Computed values

Crystal; Space group; System; Method; Remark; Result
Pd8ZnAs2; Cm; -; r²SCAN; -; "energy above hull 47 meV/atom; cohesive energy 4.00 eV/atom; states at Fermi level 0.47 per eV per atom; unenhanced Sommerfeld coefficient 12.3 mJ/(mol K²); density 10.55 g/cm³"
Sc₄Ru₃Au; P4/mmm, No. 123; -; r²SCAN; -; "energy above hull 14 meV/atom; cohesive energy 5.50 eV/atom; states at Fermi level 0.41 per eV per atom; unenhanced Sommerfeld coefficient 7.84 mJ/(mol K²); density 8.35 g/cm³; formation energy with spin-orbit coupling -0.702 eV/atom"
SrCa4(PO4)3F; P63; -; r²SCAN; -; "isochoric heat capacity (50 K) 57 J/(mol K); isochoric heat capacity (100 K) 166 J/(mol K); isochoric heat capacity (200 K) 298 J/(mol K); isochoric heat capacity (298 K) 368 J/(mol K); isochoric heat capacity (600 K) 464 J/(mol K); isochoric heat capacity (1000 K) 500 J/(mol K)"
Fe₀.₄₆Co₀.₁₃Ti₀.₁B₀.₃₁ glass; -; -; r²SCAN; a learned potential made the glass; "vibrational entropy at 300 K 2.71 k_B per atom; zero-point energy 56.7 meV/atom"
RhZn₂Ga; P6₃/mmc, No. 194; -; r²SCAN; -; "energy above hull 55 meV/atom; cohesive energy 3.18 eV/atom; states at Fermi level 0.44 per eV per atom; unenhanced Sommerfeld coefficient 4.16 mJ/(mol K²); density 8.34 g/cm³"
BaSrAuGe2Si; Fmmm; -; r²SCAN; -; "energy above hull 31 meV/atom; cohesive energy 3.97 eV/atom; states at Fermi level 0.16 per eV per atom; unenhanced Sommerfeld coefficient 2.22 mJ/(mol K²); density 6.35 g/cm³; formation energy with spin-orbit coupling -0.694 eV/atom"
Ca₅Zn₂Ga; I4/mcm, No. 140; -; r²SCAN; -; "energy above hull 1 meV/atom; cohesive energy 2.31 eV/atom; states at Fermi level 0.59 per eV per atom; unenhanced Sommerfeld coefficient 11.12 mJ/(mol K²); density 2.86 g/cm³"
CaMgPdGa₂; Imm2, No. 44; -; r²SCAN; -; "energy above hull 81 meV/atom; cohesive energy 3.28 eV/atom; states at Fermi level 0.54 per eV per atom; unenhanced Sommerfeld coefficient 6.40 mJ/(mol K²); density 5.10 g/cm³"
Au₅Ni₄; C2/m, No. 12; -; PBEsol+DMFT; -; electronic heat capacity coefficient γ 54.828 mJ/(mol K²)
Sc₂Co₃Ga₉; C2/c, No. 15; -; r²SCAN; -; "energy above hull 0.0 meV/atom; cohesive energy 3.84 eV/atom; states at Fermi level 0.39 per eV per atom; unenhanced Sommerfeld coefficient 12.9 mJ/(mol K²); density 7.28 g/cm³"
Ba₂Pt₂Au; Immm, No. 71; -; r²SCAN; -; "energy above hull 49 meV/atom; cohesive energy 4.60 eV/atom; states at Fermi level 0.33 per eV per atom; unenhanced Sommerfeld coefficient 3.85 mJ/(mol K²); density 10.94 g/cm³; formation energy with spin-orbit coupling -0.791 eV/atom"
Mn₃Fe₃Si₂; R3m, No. 160; -; r²SCAN; -; "vibrational entropy (50 K) 10.4 J/(mol K); vibrational entropy (100 K) 48.0 J/(mol K); vibrational entropy (200 K) 135.2 J/(mol K); vibrational entropy (298 K) 202.4 J/(mol K); vibrational entropy (600 K) 333.6 J/(mol K); vibrational entropy (1000 K) 433.6 J/(mol K)"
LaNiZnSn₂; P4/nmm, No. 129; -; r²SCAN; -; "energy above hull 1 meV/atom; cohesive energy 3.90 eV/atom; states at Fermi level 0.37 per eV per atom; unenhanced Sommerfeld coefficient 4.35 mJ/(mol K²); density 7.70 g/cm³; formation energy with spin-orbit coupling -0.585 eV/atom"
Ru₃Pt; Pm3̄m, No. 221; at the lattice parameters of Fe₃Pt; PBEsol+DMFT; -; electronic heat capacity coefficient γ 11.536 mJ/(mol K²)
Sr₄Au₃Sn; Pmm2, No. 25; -; r²SCAN; -; "energy above hull 52 meV/atom; cohesive energy 3.35 eV/atom; states at Fermi level 0.65 per eV per atom; unenhanced Sommerfeld coefficient 12.32 mJ/(mol K²); density 7.14 g/cm³; formation energy with spin-orbit coupling -0.763 eV/atom"
Rb₂CuVO₄; P2₁/m, No. 11; -; PET-MAD, harmonic, on a structure that the potential relaxed and DFT didn't; -; "ratio of the lowest phonon gap's upper edge to its lower (1 if there is no gap) by a learned potential 1.17; zero-point energy by a learned potential 55.1 meV per atom; vibrational entropy at 298 K by a learned potential 247.2 J/(mol K)"
Ti₂V₄In₃N₃; C2/c, No. 15; -; r²SCAN; -; "energy above hull 67 meV/atom; cohesive energy 5.04 eV/atom; states at Fermi level 0.35 per eV per atom; unenhanced Sommerfeld coefficient 10.0 mJ/(mol K²); density 6.88 g/cm³"
Sc₄Ti₃O₁₂; P1, No. 1; -; r²SCAN; -; "isochoric heat capacity (50 K) 30 J/(mol K); isochoric heat capacity (100 K) 114 J/(mol K); isochoric heat capacity (200 K) 268 J/(mol K); isochoric heat capacity (298 K) 352 J/(mol K); isochoric heat capacity (600 K) 437 J/(mol K); isochoric heat capacity (1000 K) 460 J/(mol K)"
La₆IrSn₂; P6̄2m, No. 189; -; r²SCAN; -; "energy above hull 55 meV/atom; cohesive energy 4.84 eV/atom; states at Fermi level 1.03 per eV per atom; unenhanced Sommerfeld coefficient 21.87 mJ/(mol K²); density 7.33 g/cm³; formation energy with spin-orbit coupling -0.700 eV/atom"
PtIrO₄; Cmmm, No. 65; -; r²SCAN; -; "energy above hull 29 meV/atom; cohesive energy 4.79 eV/atom; states at Fermi level 0.32 per eV per atom; unenhanced Sommerfeld coefficient 4.56 mJ/(mol K²); density 11.56 g/cm³; formation energy with spin-orbit coupling -0.791 eV/atom"
Sc₅As₄S; I4/m, No. 87; -; r²SCAN; -; "energy above hull 0.0 meV/atom; cohesive energy 5.18 eV/atom; states at Fermi level 0.21 per eV per atom; unenhanced Sommerfeld coefficient 4.8 mJ/(mol K²); density 4.63 g/cm³"
TiTa₂V₃N₆; P3m1, No. 156; at the lattice parameters of TiTa₂Nb₃N₆; PBEsol+DMFT; -; electronic heat capacity coefficient γ 13.10 mJ/(mol K²)
HgPaCl2; R-3m; -; r²SCAN+rVV10; -; "energy above hull 127 meV/atom; cohesive energy 3.92 eV/atom; states at Fermi level 0.51 per eV per atom; unenhanced Sommerfeld coefficient 4.80 mJ/(mol K²); density 7.79 g/cm³; formation energy with spin-orbit coupling -1.347 eV/atom"
amorphous silicon magnesium oxynitride (Mg/(Si+Mg) = 0.13, N/(N+O) = 0.43); -; -; r²SCAN+rVV10; a learned potential made the glass; "vibrational entropy at 300 K 1.48 k_B per atom; zero-point energy 105 meV/atom"